DFT results

Q: What does r2SCAN + spin-orbit coupling give for electrons in Rb3Nb(O2)4 in I-42m?
A: The S at carrier concentration 1e+18 cm⁻³ and T = 900 K is -736 μV K⁻¹, the S at carrier concentration 1e+19 cm⁻³ and T = 900 K is -538 μV K⁻¹, the S at carrier concentration 1e+20 cm⁻³ and T = 900 K is -339 μV K⁻¹ and the S at carrier concentration 1e+21 cm⁻³ and T = 900 K is -140 μV K⁻¹.

Q: What does r²SCAN give for Zn3Sn in P-1?
A: The reflectivity for light of wavelength 450 nm is 70 %, the reflectivity for light of wavelength 550 nm is 68 %, the reflectivity for light of wavelength 633 nm is 68 % and the reflectivity for light of wavelength 650 nm is 68 %.

Task: estimate the revTPSS result for tetragonal ordered Ge0.25Si0.75 in P-4m2 (at 1.5 GPa).
Answer: calculated band-gap energy 0.23 eV

Task: estimate the r²SCAN result for orthorhombic Y2PaMoO8 in Cmmm.
Answer: density-of-states mass of conduction electrons 12 m₀, effective density of states in the conduction band at 300 K 1e+21 per cm³, ΔE to next CB (same spin) 0.00 eV, effective mass (holes) 3.9 m₀, m*_DOS,h 7.5 m₀ and VB effective density of states at 300 K 5.1e+20 per cm³

Q: What does r2SCAN+U give for GaCrSnO6 in P42nm?
A: The √⟨u_c²⟩ of O at 298 K is 0.065 Å and the rms vibrational amplitude of oxygen in a direction perpendicular to c at 298 K is 0.075 Å.

Q: What does r²SCAN give for orthorhombic CaHf2WO8 in Cmmm?
A: The conduction-band Fröhlich electron–phonon coupling constant is 2.75, the conduction-band polaron binding energy is 218 meV, the e⁻ polaron eff. mass is 2.0 m₀, the valence-band Fröhlich constant is 4.09, the Eb (hole polaron) is 332 meV and the effective mass of the hole polaron is 6.9 m₀.

Task: estimate the r²SCAN result for SrPbAl4O2(BO3)4 in R-3.
Answer: rigidity modulus 33 GPa and E-modulus 90 GPa

Q: What does HSE give for As12Ge31Se57 glass (remark: a learned potential made the glass)?
A: The calculated band gap excluding tail states is 2.009 eV.

Q: What does r²SCAN give for tetragonal MgRh4Zn2Sn in P4/mmm?
A: The volume-normalised absorption cross-section of a small spherical particle in water over 400–700 nm is 18 μm²/μm³ and the volume-normalised absorption cross-section of a small spherical particle in water over 700–1350 nm is 7.2 μm²/μm³.

Q: What does r²SCAN give for tetragonal Ba2SrTi2O7 in I4/mmm (remark: has imaginary modes)?
A: The ε∞ is 5.06, the index of refraction is 2.25, the birefringence Δn is 0.048, the sub-bandgap reflectance is 0.148, the αel is 22.8 Å³ per formula unit and the highest polar LO phonon frequency is 753 cm⁻¹.

Q: What does r²SCAN give for monoclinic Sc2CoGe2 in C2/m?
A: The D_calc is 5.75 g/cm3, the E_compound − E_competing phases is 12 meV per atom, the E_coh is 4.87 eV atom⁻¹ and the DOS at the Fermi level is 0.57 per eV per atom.

Q: What does HSE give for the point defect N(i) in O0.6667Zr0.3333 glass (mean over sites, Fermi level at the valence band's top, against N2 molecules) (remark: this method failed its lab check; a learned potential made the glass)?
A: The defect formation enthalpy in charge state +1 is 1.17 eV, the defect formation enthalpy in charge state 0 is 3.70 eV, the defect formation enthalpy in charge state -1 is 6.22 eV, the defect formation enthalpy in charge state -2 is 9.94 eV and the defect formation enthalpy in charge state -3 is 12.44 eV.

Q: What does r²SCAN give for monoclinic Hf3O3N2 in Cm?
A: The average Hf Bader charge is 2.58 e, the average O Bader charge is -1.39 e and the average N Bader charge is -1.78 e.

Task: estimate the r²SCAN result for orthorhombic Co2Pd6Cu in Fmmm.
Answer: Co 3d partial density of states at the Fermi level per eV per Co atom 0.47, Pd 4d partial density of states at the Fermi level per eV per Pd atom 0.41 and Cu 3d partial density of states at the Fermi level per eV per Cu atom 0.19

Q: What does r2SCAN+rVV10 give for MoSi2N4 monolayer supported on NiSi2(110)?
A: The unrelaxed work of adhesion is 0.339 J/m², the interlayer distance is 3.471 Å, the contact work function is 4.799 eV and the vacuum level with the sheet relative to that without it is -0.377 eV.

Task: estimate the r2SCAN+U result for orthorhombic KFe3F9 in Amm2.
Answer: formation energy from the elements -2.69 eV atom⁻¹